DFT results

At the r2SCAN level, the (10-14) facet of Sn2Nb3Ti3 (space group R32) shows a surface energy of 1.8 J/m².

At the r²SCAN+rVV10 level, the (100) facet of SnTlPS4 (space group Pna2_1) (S-terminated, with S and Tl beneath) shows a surface energy of 0.3 J/m².

At the r²SCAN+U level, the (01-12) facet of PtMnF6 (space group R-3) (F-terminated, with 2 F beneath) shows a surface energy of 0.4 J/m².

At the r2SCAN level, the (01-1) facet of WNb11Ga3MnO36 (space group P1) shows a surface energy of 0.9 J/m².

According to r²SCAN+rVV10, the (010) facet of ErBa2Cl7 (space group P2_1/c) (Cl-terminated, with Ba beneath) has a surface energy of 0.5 J/m².

At the HSE06 level, the (100) facet of CoZrSi (space group P4/nmm) (9.3-Å-thick slab) (remark: doubtful: it includes the strain energy of another functional's geometry) shows a surface energy of 2.6 J/m².

At the r2SCAN level, the (01-1) facet of Si3B22C4 (space group P1) (remark: may be polar) shows a surface energy of 2.5 J/m².

At the r2SCAN level, the (310) facet of Sn2AlZr5 (space group I4/mcm) shows a surface energy of 1.8 J/m².